Calculated properties

r2SCAN+rVV10 predicts that Fm-3m Pt(100) on I4/mmm BaO2(001) (remark: this method failed a lab check: work of separation) has an interfacial work of separation of 1.12 J/m2.
r2SCAN+rVV10 predicts that a film of bcc Ta(100) on cementite-type Cr3C(001) has an interfacial work of separation of 5.40 J/m2, a shortest distance across the interface of 2.32 angstrom and a contact potential difference V_CPD of -0.625 eV.
r2SCAN+rVV10 gives a film of GaSe(0001) [P6_3/mmc] on monoclinic Te2O5(001) an interfacial work of separation of 0.18 J/m2, a shortest distance across the interface of 2.86 angstrom and an interface dipole potential step ΔV of -0.01 eV.
r2SCAN+rVV10 predicts that a film of hexagonal MoSe2(0001) on zinc-blende ZnTe(110) has an interfacial work of separation of 0.21 J/m2, a shortest distance across the interface of 3.61 angstrom and an interface dipole potential step ΔV of 0.08 eV.
r2SCAN+rVV10 predicts that the B-ended Mo2B(001)/Pd(111) interface has an interfacial work of separation of 4.39 J/m2, a W_adh (upper limit 2 × metal surface energy) of 3.78 J/m2, a Young contact angle θ_Y of 0 degrees and an equilibrium interface separation d_eq of 1.56 angstrom.
r2SCAN+rVV10 gives a film of cubic PbS(111) on α-GaGeTe(0001) an interfacial work of separation of 0.250 J/m2, a shortest distance across the interface of 3.76 angstrom and an interface dipole potential step ΔV of -0.157 eV.
r2SCAN+rVV10 predicts that a film of tetragonal ScPO4(110) on triclinic CaGe2O5(10-1) has an interfacial work of separation of 1.48 J/m2, a shortest distance across the interface of 2.05 angstrom and an interface dipole potential step ΔV of 2.00 eV.
r2SCAN+rVV10 predicts that a film of tetragonal AgInS2(110) on orthorhombic BaTiO3(010) has an interfacial work of separation of 1.23 J/m2, a shortest distance across the interface of 2.21 angstrom and an interface dipole potential step ΔV of 1.25 eV.
r2SCAN+rVV10 predicts that a film of tetragonal Mo5Si3(110) on orthorhombic LaRh(111) has an interfacial work of separation of 3.05 J/m2, a shortest distance across the interface of 2.29 angstrom and a contact potential difference V_CPD of 1.66 eV.
r2SCAN+rVV10 gives Fm-3m ScSe(100) on Fm-3m K2Se(111) (remark: this method failed a lab check: work of separation) an interfacial work of separation of 0.236 J/m2.
r2SCAN+rVV10 gives a film of pyroxene-type BiGaO3(100) on monoclinic TaON(100), coincidence cell 2 an interfacial work of separation of 1.92 J/m2, a shortest distance across the interface of 1.97 angstrom and an interface dipole potential step ΔV of -1.22 eV.
r2SCAN+rVV10 gives a film of orthorhombic Cu2GeTe3(010) on rhombohedral Al2O3(0001) (remark: this method failed a lab check: work of separation) an interfacial work of separation of 0.440 J/m2.
r2SCAN+rVV10 predicts that a film of hexagonal YCu5(10-10) on rhombohedral CaPtF6(01-12) (remark: this method failed a lab check: work of separation) has an interfacial work of separation of 4.94 J/m2.
r2SCAN+rVV10 predicts that a film of perovskite Ti3AlC(100) on rock-salt MgO(100) (remark: this method failed a lab check: work of separation) has an interfacial work of separation of 2.33 J/m2.
r2SCAN+rVV10 predicts that Cmc21 Si2N2O(110) on R-3c IrF3(01-12) has an interfacial work of separation of 2.15 J/m2, a shortest distance across the interface of 1.79 angstrom and an interface dipole potential step ΔV of -1.28 eV.
r2SCAN+rVV10 predicts that a film of bcc W(100) on rhombohedral GeTe(11-20) (remark: this method failed a lab check: work of separation) has an interfacial work of separation of 3.28 J/m2.